r²SCAN gives triclinic Sc4Zr3O12 (scandium zirconate) (P-1, #2) a nearest neighbours (Sc–O) of 2.05 Å and a nearest neighbours (Zr–O) of 2.05 Å.

r²SCAN predicts that monoclinic AgAuTeS3 (P21/m, #11) has a states at the Fermi level per eV per atom of its element (Ag 4d) of 0.006, a states at the Fermi level per eV per atom of its element (Au 5d) of 0.004, a states at the Fermi level per eV per atom of its element (Te 5s) of 0.00, a states at the Fermi level per eV per atom of its element (Te 5p) of 0.023 and a states at the Fermi level per eV per atom of its element (S 3p) of 0.011.

HSE predicts that the Si–Si complex (SiHf–SiHf) in monoclinic hafnium oxide (P21/c, #14) (remark: shallow levels aren't counted) has a highest stable charge of 1 e.

HSE gives hexagonal AgCuCr2O4 (P-6m2, #187) an electronic permittivity of 5.73, a refractive index of 2.39, a birefringence of 0.193, a reflectance below the gap of 0.169 and an electronic polarisability of 13.4 Å³ per formula unit.

r²SCAN predicts that monoclinic RbPdF4 (C2/c, #15) has a calculated least direct gap of 1.05 eV.

r2SCAN+rVV10 predicts that monoclinic La4SbTe2Se (P2/m, #10) has a nearest neighbours (La–Se) of 3.09 Å, a nearest neighbours (La–Sb) of 3.16 Å and a nearest neighbours (La–Te) of 3.23 Å.

r²SCAN predicts that orthorhombic PdPtZn (Cmmm, #65) has a mean Bader charge (Pd) of -0.13 e, a mean Bader charge (Pt) of -0.48 e and a mean Bader charge (Zn) of 0.61 e.

r²SCAN gives Tl2GeF4 (Fmm2) a distance to the next valence band of 1.06 eV.

r²SCAN gives the (0001) surface of HoTa7O19 (P-6c2) a surface energy of 1.49 J/m².

r2SCAN+D4 gives tetragonal NaCuC2 (P4/mmm, #123) (+2% (110) biaxial strain) (remark: doubtful) a static dielectric constant of 6.3.

r2SCAN shifted to the HSE06 gap gives orthorhombic CsIOF4 (Pnma, #62) a refractive index at 589 nm (along a) of 1.58, a refractive index at 589 nm (along b) of 1.62 and a refractive index at 589 nm (along c) of 1.60.

r²SCAN predicts that tetragonal RhAgIn2 (P4/mmm, #123) has an interband ε2 (0.5 eV) of 38, an interband ε2 (0.75 eV) of 50, an interband ε2 (1 eV) of 39, an interband ε2 (1.25 eV) of 24, an interband ε2 (1.5 eV) of 17 and an interband ε2 (2 eV) of 15.

r2SCAN with spin–orbit coupling gives holes in triclinic ZnIn2Te2S2 (P1, #1) a highest power factor over relaxation time (300 K) of 5.9 ×10¹⁰ W/(m K² s), a highest power factor over relaxation time (600 K) of 16 ×10¹⁰ W/(m K² s) and a highest power factor over relaxation time (900 K) of 28 ×10¹⁰ W/(m K² s).

HSE gives Fe3Ta2S8 (Pbam) a calculated least direct gap of 0.75 eV.

r²SCAN gives amorphous Co73B27 (remark: a learned potential made the glass; this method failed its lab check) a vibrational thermal conductivity at 300 K of 0.92 W/(m K).

r²SCAN gives hexagonal LaNi4B (P6/mmm, #191) a mean phonon frequency (La) of 110 cm-1, a mean phonon frequency (Ni) of 182 cm-1 and a mean phonon frequency (B) of 515 cm-1.